Simulation summary

[DFT (PBEsol)] Pd₂CaGe₂ [I4/mmm]: cell volume = 184.1 Å³, number of atoms in the cell = 10
[N12] La6PdIn2 [P-62m]: cell volume (9 atoms) = 279.4 Å³, volume per atom = 31.04 Å³